Calculated properties

## PdCaBN (P4/nmm)
r²SCAN + SOC results
remark: The undoped crystal's own electrons and holes change the coefficient by 10 μV/K or more up to 10²⁰ per cm³ at 300 K, up to 10²¹ at 600 K and up to 10²¹ at 900 K, and the second set's often at heavier doping and lower temperature too. Those values, of which some even have their sign reversed, hang on the overlap, and on giving electrons and holes the same relaxation time. r2SCAN can close a real gap. HSE06 gives these bands no gap
undoped Seebeck coefficient with scattering by density of states (300 K): -1 μV/K
undoped Seebeck coefficient with scattering by density of states (600 K): 11 μV/K
undoped Seebeck coefficient with scattering by density of states (900 K): 21 μV/K